First-principles data

[r²SCAN] Ba3CdRuO6 (space group R-3c): energy above hull = 0.0 meV/atom, cohesive energy = 5.01 eV/atom, density = 6.75 g/cm³
[GGA-PBEsol] Zn5MgS6 (space group C2/m): lowest optical phonon at the zone centre (negative if imaginary) = 40.76 cm⁻¹
[r²SCAN+rVV10 shifted to the HSE06 gap] C11H14ClN3O (space group P21): refractive index at 589 nm (along c) = 1.68, refractive index at 589 nm (along b) = 1.82, refractive index at 589 nm (perpendicular to the bc plane) = 1.98
[r²SCAN] RaMgF4 (space group Cmc21): mean Bader charge (Ra) = 1.77 e, mean Bader charge (Mg) = 1.79 e, mean Bader charge (F) = -0.89 e
[HSE] NaLuS2 (space group R-3m), -3% biaxial strain in the (0001) plane: calculated band gap = 2.94 eV
[r²SCAN] ordered Ge0.8Sn0.2S0.2Se0.8 (space group R3m): lowest optical phonon at the zone centre (negative if imaginary) = 35.34 cm⁻¹
[r²SCAN+U] K2CoF6 (space group Fm-3m): energy above hull = 0.0 meV/atom, density = 3.18 g/cm³
[r²SCAN] YNiAl3 (space group Pnma): mean energy of a set of vacancies = 1.93 eV
[r²SCAN] NbWMo2Si8 (space group P4/mmm): volume = 13.7 Å³ per atom
[r²SCAN with HSE06 band edges] Cu4SnP10 (space group R3m), Ge on P's site, site 9b at 0.17 0.83 0.33, in the growth that favours it most: formation energy with Fermi level at valence band top (charge 0) = 1.15 eV, formation energy with Fermi level at valence band top (charge -1) = 1.34 eV
[r²SCAN] Y3Ge5 (space group Fdd2), (010) surface: work function = 3.96 eV
[r²SCAN shifted to the HSE06 gap] Ba3SrBi2O9 (space group P-3m1): calculated onset above band gap = 0.53 eV, onset of direct absorption at 10 per μm = 2.89 eV, direct absorption at 589 nm = 1.6 per μm, efficiency of an ideal solar cell 0.5 μm thick by direct absorption = 16.1 %
[r²SCAN] Ta4Pt5Ge5 (space group I-4): calculated least direct gap = 1.57 eV, calculated band gap with spin-orbit coupling = 1.25 eV
[r²SCAN] BaSr3Cu (space group Pm-3m): field gradient Vzz (Ba) = 0.00 ×10²¹ V/m², field gradient Vzz (Sr) = -5.53 ×10²¹ V/m², field gradient's asymmetry (Sr) = 0.00, quadrupole coupling size (Sr) = 40.8 MHz, highest NQR line (Sr) = 6.80 MHz, field gradient Vzz (Cu) = 0.00 ×10²¹ V/m²
[r²SCAN] A15 V3Ge (space group Pm-3n), (210) surface: work function = 4.22 eV
[PET-OMat-S (machine-learned potential)] NbMo2Si3C6 (space group P3m1): lowest optical phonon at the zone centre (negative if imaginary) = -30.67 cm⁻¹
[r²SCAN] CaAgO2 (space group Cmme): states at the Fermi level = 0.18 per eV per atom
[r²SCAN+U] Cu3V4O12 (space group Im-3): states at the Fermi level = 0.21 per eV per atom
[r²SCAN+rVV10] Tl2PbBr4 (space group Pbam): field gradient Vzz (Tl) = 6.43 ×10²¹ V/m², field gradient's asymmetry (Tl) = 0.57, field gradient Vzz (Pb) = 8.20 ×10²¹ V/m², field gradient's asymmetry (Pb) = 0.96
[r²SCAN] TlGa(SeO4)2 (space group C2/m): elastic constant (C11) = 69.1 GPa, elastic constant (C12) = 35.8 GPa, elastic constant (C13) = 12.7 GPa, elastic constant (C22) = 154 GPa, elastic constant (C23) = 26.3 GPa, elastic constant (C33) = 49.3 GPa
[r²SCAN+rVV10] C12H16B2CaO6 (space group P-1): mean electron mass = 2.20 electron masses
[r²SCAN] Sc4RhCu2Al (space group R-3m): field gradient Vzz (Rh) = 1.07 ×10²¹ V/m², field gradient's asymmetry (Rh) = 0.00, field gradient Vzz (Cu) = 0.26 ×10²¹ V/m², field gradient's asymmetry (Cu) = 0.00, quadrupole coupling size (Cu) = 1.37 MHz, highest NQR line (Cu) = 0.687 MHz
[r²SCAN] Ba2PdScO6 (space group Fm-3m): shear modulus = 88.1 GPa, Young's modulus = 221 GPa, Poisson ratio = 0.26, density = 6.42 g/cm³, hydrostatic bulk modulus = 150 GPa, universal anisotropy index = 0.01
[r²SCAN shifted to the HSE06 gap] GaTa(PO4)2(SO4) (space group Cc): refractive index at 589 nm (at 4° from c) = 1.69, refractive index at 589 nm (along b) = 1.70, refractive index at 589 nm (nearly perpendicular to the bc plane) = 1.72
[r²SCAN+rVV10 with HSE06 band edges] CuInTe2 (space group I-42d), Te vacancy: zero phonon line (hole capture at charge -1) = 0.81 eV, relaxation energy (hole capture at charge -1) = 0.18 eV, mean phonon energy (hole capture at charge -1) = 11 meV, lower bound on the Huang Rhys factor (hole capture at charge -1) = 16.6, classical barrier to nonradiative capture (hole capture at charge -1) = 0.57 eV, emission peak if radiative (hole capture at charge -1) = 0.63 eV
[r²SCAN + spin-orbit coupling] AgGa(SO4)2 (space group C2/m), electrons: Seebeck coefficient at 600 K (doping 1e+18 per cm³) = -491 μV/K, Seebeck coefficient at 600 K (doping 1e+19 per cm³) = -296 μV/K, Seebeck coefficient at 600 K (doping 1e+20 per cm³) = -122 μV/K
[r²SCAN with HSE06 band edges] Li2W2O7 (space group P-1), H_i center: unpaired electrons (charge +1) = 0.00, unpaired electrons (charge 0) = 1, unpaired electrons (charge -1) = 0.00
[r²SCAN] MnGaB (space group Cmmm): states at the Fermi level per eV per atom of its element (Mn 3d) = 0.49, states at the Fermi level per eV per atom of its element (Ga 4s) = 0.016, states at the Fermi level per eV per atom of its element (Ga 4p) = 0.15, states at the Fermi level per eV per atom of its element (B 2p) = 0.11
[r²SCAN] ZrIr3Si2 (space group C2/m): mean Bader charge (Zr) = 1.87 e, mean Bader charge (Ir) = -1.50 e, mean Bader charge (Si) = 1.31 e
[r²SCAN+rVV10 shifted to the HSE06 gap] CdZn2Te3 (space group Cc): refractive index at 589 nm (at 11° from c) = 3.08, refractive index at 589 nm (along b) = 3.10, refractive index at 589 nm (at 30° from a) = 3.10
[r²SCAN+rVV10] PdPt3Te8 (space group C2/m): energy of formation = -0.41 eV per atom
[r²SCAN+rVV10] MgB (space group R-3m): rms displacement along one axis at 0 K (Mg) = 0.055 Å, rms displacement along one axis at 0 K (B) = 0.055 Å